Simulation summary

Crystal, Space group, System, Functional, Remark, Result
Ti₄CSb₂P, P3̄m1, -, DFT (r2SCAN), -, incompressibility 135 GPa
Hf2AsS2, R-3m, -, r2SCAN+rVV10, -, exfoliation energy per unit area 20.3 meV/Å²; per-atom exfoliation energy 48 meV per atom; monolayer DOS at EF 0.31 per eV per atom; monolayer work function 5.07 eV; layer thickness z_max − z_min from atomic coordinates 6.05 Å
ZrTiIr, Pnma, -, DFT (r2SCAN), -, orbital-resolved DOS at EF for Zr 4d (eV⁻¹ per Zr atom) 0.75; orbital-resolved DOS at EF for Ti 3d (eV⁻¹ per Ti atom) 0.87; orbital-resolved DOS at EF for Ir 5d (eV⁻¹ per Ir atom) 0.19
perovskite barium zirconium sulfide, Pnma, -, HSE06 + spin-orbit coupling, -, Seebeck coefficient at zero doping and T = 900 K -767 μV K⁻¹
"a-O-La (40 at.% La, balance O)", -, Tl_La, hybrid DFT (HSE06), this method missed its lab check; a learned potential made the glass, site-to-site standard deviation of the vertical transition level (+1 → 0) relative to the valence band maximum 0.51 eV; site-to-site standard deviation of the vertical transition level (0 → -1) relative to the valence band maximum 0.21 eV; site-to-site standard deviation of the vertical transition level (-1 → 0) relative to the valence band maximum 0.27 eV; site-to-site standard deviation of the vertical transition level (-1 → -2) relative to the valence band maximum 0.32 eV; site-to-site standard deviation of the vertical transition level (-2 → -1) relative to the valence band maximum 0.22 eV
RbTlIn₂Se₄, I422, -, r2SCAN+rVV10, -, formation energy -0.89 eV per atom
ordered BaTe₀.₅S₀.₅, R3̄m, -, r2SCAN+rVV10, -, Bader partial charge averaged over Ba sites 1.43 e; Bader partial charge averaged over Te sites -1.39 e; Bader partial charge averaged over S sites -1.48 e
low kalsilite (KAlSiO₄), -, -, hybrid DFT (HSE06), -, calculated minimum direct energy gap 6.43 eV